First-principles data

When Ni2GaAl2 (P-3m1) is calculated with DFT-r2SCAN, the D(EF) is 0.25 per eV per atom.
When Ba3NiSn2O9 (P-3m1) is calculated with r2SCAN+U, the D(EF) is 0.34 per eV per atom.
We ran DFT-r2SCAN on ErFe4Ge2 (Pnnm) and found that its D(EF) is 0.45 per eV per atom.
We ran DFT-r2SCAN on Sc2CoAl8 (P4/mmm) and found that its D(EF) is 0.32 per eV per atom.
When Sr2RhP (R3m) is calculated with r2SCAN+rVV10, the D(EF) is 0.78 per eV per atom.
When U2Co3Si5 (Ibam) is calculated with DFT-r2SCAN, the D(EF) is 0.36 per eV per atom.
When Mg2Zn3Al (R-3m) is calculated with DFT-r2SCAN, the D(EF) is 0.31 per eV per atom.
We ran DFT-r2SCAN on Au2Ga2Al (P6_3/mmc) and found that its D(EF) is 0.25 per eV per atom.
We ran DFT-r2SCAN on Y3Rh9In3Si2 (P-62m) and found that its D(EF) is 0.45 per eV per atom.
When LaCuPO (P4/nmm) is calculated with DFT-r2SCAN, the D(EF) is 0.36 per eV per atom.
We ran DFT-r2SCAN on Pt2Cu (Pnma) and found that its D(EF) is 0.75 per eV per atom.
When Mg8Pd2Pt (Immm) is calculated with DFT-r2SCAN, the D(EF) is 0.28 per eV per atom.